DFT results

According to r2SCAN+rVV10, LaRhS3 [Pnma] has a lattice thermal conductivity along a at 300 K by the Boltzmann equation in r2SCAN of 4.39 W/(m K), a lattice thermal conductivity along b at 300 K by the Boltzmann equation in r2SCAN of 12.42 W/(m K), a lattice thermal conductivity along c at 300 K by the Boltzmann equation in r2SCAN of 3.40 W/(m K), a free path beyond which half of the heat is carried at 300 K by the Boltzmann equation in r2SCAN of 30.3 nm, a mean lattice thermal conductivity with one isotope of each element at 300 K by the Boltzmann equation in r2SCAN of 6.79 W/(m K) and a share of the heat-carrying phonons' scattering that is by four-phonon collisions at 300 K by the Boltzmann equation in r2SCAN of 6.1 %.

According to r2SCAN+rVV10, ordered Cd0.5Zn0.5SiAs2 [I-4] has a lattice thermal conductivity along a at 300 K by the Boltzmann equation in r2SCAN of 11.33 W/(m K), a lattice thermal conductivity along b at 300 K by the Boltzmann equation in r2SCAN of 11.33 W/(m K), a lattice thermal conductivity along c at 300 K by the Boltzmann equation in r2SCAN of 10.00 W/(m K), a free path beyond which half of the heat is carried at 300 K by the Boltzmann equation in r2SCAN of 238.8 nm, a mean lattice thermal conductivity with one isotope of each element at 300 K by the Boltzmann equation in r2SCAN of 11.16 W/(m K) and a share of the heat-carrying phonons' scattering that is by four-phonon collisions at 300 K by the Boltzmann equation in r2SCAN of 12.2 %.

At the r2SCAN level, Ga2GeSe [I-42d] shows a lattice thermal conductivity along a at 300 K by the Boltzmann equation in r2SCAN of 9.93 W/(m K), a lattice thermal conductivity along b at 300 K by the Boltzmann equation in r2SCAN of 9.93 W/(m K), a lattice thermal conductivity along c at 300 K by the Boltzmann equation in r2SCAN of 9.67 W/(m K), a free path beyond which half of the heat is carried at 300 K by the Boltzmann equation in r2SCAN of 87.2 nm, a mean lattice thermal conductivity with one isotope of each element at 300 K by the Boltzmann equation in r2SCAN of 10.08 W/(m K) and a share of the heat-carrying phonons' scattering that is by four-phonon collisions at 300 K by the Boltzmann equation in r2SCAN of 9.9 %.

At the r2SCAN level, AgCuCdSiSe4 [I-4] shows a lattice thermal conductivity along a at 300 K by the Boltzmann equation in r2SCAN of 1.22 W/(m K), a lattice thermal conductivity along b at 300 K by the Boltzmann equation in r2SCAN of 1.22 W/(m K), a lattice thermal conductivity along c at 300 K by the Boltzmann equation in r2SCAN of 1.01 W/(m K), a free path beyond which half of the heat is carried at 300 K by the Boltzmann equation in r2SCAN of 45.4 nm, a mean lattice thermal conductivity with one isotope of each element at 300 K by the Boltzmann equation in r2SCAN of 1.16 W/(m K) and a share of the heat-carrying phonons' scattering that is by four-phonon collisions at 300 K by the Boltzmann equation in r2SCAN of 21.9 %.

According to r2SCAN, Mg7Ge2Bi2 [R-3m] has a lattice thermal conductivity along a at 300 K by the Boltzmann equation in r2SCAN of 2.13 W/(m K), a lattice thermal conductivity along b at 300 K by the Boltzmann equation in r2SCAN of 2.13 W/(m K), a lattice thermal conductivity along c at 300 K by the Boltzmann equation in r2SCAN of 1.14 W/(m K), a free path beyond which half of the heat is carried at 300 K by the Boltzmann equation in r2SCAN of 12.3 nm, a mean lattice thermal conductivity with one isotope of each element at 300 K by the Boltzmann equation in r2SCAN of 1.83 W/(m K) and a share of the heat-carrying phonons' scattering that is by four-phonon collisions at 300 K by the Boltzmann equation in r2SCAN of 15.0 %.

According to r2SCAN+rVV10, AgCuGa2Te2S2 [C2] has a lattice thermal conductivity along a at 300 K by the Boltzmann equation in r2SCAN of 1.17 W/(m K), a lattice thermal conductivity along b at 300 K by the Boltzmann equation in r2SCAN of 0.96 W/(m K), a lattice thermal conductivity along c at 300 K by the Boltzmann equation in r2SCAN of 1.37 W/(m K), a free path beyond which half of the heat is carried at 300 K by the Boltzmann equation in r2SCAN of 15.7 nm, a mean lattice thermal conductivity with one isotope of each element at 300 K by the Boltzmann equation in r2SCAN of 1.24 W/(m K) and a share of the heat-carrying phonons' scattering that is by four-phonon collisions at 300 K by the Boltzmann equation in r2SCAN of 22.8 %.

According to r2SCAN+rVV10, Sc2SeS2 [Immm] has a lattice thermal conductivity along a at 300 K by the Boltzmann equation in r2SCAN of 13.30 W/(m K), a lattice thermal conductivity along b at 300 K by the Boltzmann equation in r2SCAN of 10.28 W/(m K), a lattice thermal conductivity along c at 300 K by the Boltzmann equation in r2SCAN of 7.11 W/(m K), a free path beyond which half of the heat is carried at 300 K by the Boltzmann equation in r2SCAN of 32.6 nm, a mean lattice thermal conductivity with one isotope of each element at 300 K by the Boltzmann equation in r2SCAN of 10.38 W/(m K) and a share of the heat-carrying phonons' scattering that is by four-phonon collisions at 300 K by the Boltzmann equation in r2SCAN of 15.3 %.

According to r2SCAN, CuCd2AlS4 [I-4] has a lattice thermal conductivity along a at 300 K by the Boltzmann equation in r2SCAN of 5.64 W/(m K), a lattice thermal conductivity along b at 300 K by the Boltzmann equation in r2SCAN of 5.64 W/(m K), a lattice thermal conductivity along c at 300 K by the Boltzmann equation in r2SCAN of 4.96 W/(m K), a free path beyond which half of the heat is carried at 300 K by the Boltzmann equation in r2SCAN of 163.7 nm, a mean lattice thermal conductivity with one isotope of each element at 300 K by the Boltzmann equation in r2SCAN of 5.50 W/(m K) and a share of the heat-carrying phonons' scattering that is by four-phonon collisions at 300 K by the Boltzmann equation in r2SCAN of 17.8 %.

At the r2SCAN+rVV10 level, ordered InTe0.5Se0.5 [P-6m2] shows a lattice thermal conductivity along a at 300 K by the Boltzmann equation in r2SCAN of 7.70 W/(m K), a lattice thermal conductivity along b at 300 K by the Boltzmann equation in r2SCAN of 7.70 W/(m K), a lattice thermal conductivity along c at 300 K by the Boltzmann equation in r2SCAN of 0.68 W/(m K), a free path beyond which half of the heat is carried at 300 K by the Boltzmann equation in r2SCAN of 67.1 nm, a mean lattice thermal conductivity with one isotope of each element at 300 K by the Boltzmann equation in r2SCAN of 5.45 W/(m K) and a share of the heat-carrying phonons' scattering that is by four-phonon collisions at 300 K by the Boltzmann equation in r2SCAN of 15.8 %.

At the r2SCAN level, half-Heusler TiPdSn [F-43m] shows a lattice thermal conductivity along a at 300 K by the Boltzmann equation in r2SCAN of 14.55 W/(m K), a lattice thermal conductivity along b at 300 K by the Boltzmann equation in r2SCAN of 14.55 W/(m K), a lattice thermal conductivity along c at 300 K by the Boltzmann equation in r2SCAN of 14.55 W/(m K), a free path beyond which half of the heat is carried at 300 K by the Boltzmann equation in r2SCAN of 95.0 nm, a mean lattice thermal conductivity with one isotope of each element at 300 K by the Boltzmann equation in r2SCAN of 15.19 W/(m K) and a share of the heat-carrying phonons' scattering that is by four-phonon collisions at 300 K by the Boltzmann equation in r2SCAN of 4.7 %.

At the r2SCAN level, CuGa2AsS2 [I-4m2] shows a lattice thermal conductivity along a at 300 K by the Boltzmann equation in r2SCAN of 11.43 W/(m K), a lattice thermal conductivity along b at 300 K by the Boltzmann equation in r2SCAN of 11.43 W/(m K), a lattice thermal conductivity along c at 300 K by the Boltzmann equation in r2SCAN of 7.45 W/(m K), a free path beyond which half of the heat is carried at 300 K by the Boltzmann equation in r2SCAN of 148.9 nm, a mean lattice thermal conductivity with one isotope of each element at 300 K by the Boltzmann equation in r2SCAN of 10.18 W/(m K) and a share of the heat-carrying phonons' scattering that is by four-phonon collisions at 300 K by the Boltzmann equation in r2SCAN of 12.9 %.

At the r2SCAN level, BaCd2Sb2 [P63/mmc] (remark: without scattering by electrons; metallic, and in good metals electrons carry most of the heat; the lattice part leaves out scattering by electrons, so may be too high) shows a lattice thermal conductivity along a at 300 K by the Boltzmann equation in r2SCAN of 2.25 W/(m K), a lattice thermal conductivity along b at 300 K by the Boltzmann equation in r2SCAN of 2.25 W/(m K), a lattice thermal conductivity along c at 300 K by the Boltzmann equation in r2SCAN of 1.62 W/(m K), a mean lattice thermal conductivity with one isotope of each element at 300 K by the Boltzmann equation in r2SCAN of 2.05 W/(m K) and a lattice thermal conductivity in its best direction at 300 K by the Boltzmann equation in r2SCAN of 2.25 W/(m K).